Calculated properties

La4Pt3Te (P63/mmc) was studied in r2SCAN, where its electrons per atom (filled shells, Te 5s) equals 1.7, its band centre from the Fermi level (filled shells, Te 5s) equals -11.58 eV, its electrons per atom (filled shells, Te 5p) equals 4.5 and its band centre from the Fermi level (filled shells, Te 5p) equals -3.20 eV.

La2FeGe2 (C2/m) was studied in r2SCAN, where its elastic constant (C46) equals 5.4 GPa.

Within r²SCAN+rVV10, Ag2MgSiSe4 (I-42m) is found to have a net magnetic moment of 0.00 μB per atom.

Within PBEsol, Mn2Fe2Ni (I4mm) (remark: doubtful) is found to have a net magnetic moment of 0.85 μB per atom.